Simulation summary

crystal, symmetry, system, theory, remark, result
manganocolumbite (manganese niobate), -, -, HSEsol, in its own antiferromagnetic order, magnetic moment 0.00 μB per atom
Lu2WO6(001) [P2/c] with a MnIr(112) [P4/mmm] overlayer, -, -, r²SCAN+rVV10, this method failed a lab check: work of separation, work of separation 2.04 J/m²
neodymium orthoantimonate, "P21/c, No. 14", -, r²SCAN, -, electron Frohlich coupling 1.99; electron polaron binding 126 meV; electron polaron mass 0.80 m_e; mean longitudinal polar phonon 62 meV
CdCu2S2SnTe2, "Fmm2, No. 42", "substitutional F on the S site, under the most favorable growth conditions for the defect", r²SCAN+rVV10 with HSE06 band edges, further charges may be stable, formation energy with Fermi level at valence band top (charge +1) 1.00 eV; formation energy with Fermi level at valence band top (charge -1) 1.59 eV
orthoferrite EuFeO3, "Pnma, No. 62", -, r²SCAN+U, -, electron density of states mass 8.6 m_e; effective density of conduction states at 300 K 6.4e+20 per cm³; distance to the next conduction band of its spin 0.00 eV; distance to the conduction bottom of the other spin 2.51 eV; hole mass 2.0 m_e; hole density of states mass 1.5 m_e
Ni2SnZr2, "Cmmm, No. 65", -, PET-OMat-S (machine-learned potential), -, lowest optical phonon at the zone centre (negative if imaginary) 93.91 cm⁻¹
FeNb5, "Cmmm, No. 65", "(100)-oriented surface, 6.8 Å thick film", r²SCAN, -, theoretical band gap 0.00 eV
AlHf2Mn8Nb, "P3m1, No. 156", -, r²SCAN, -, bulk modulus 87 GPa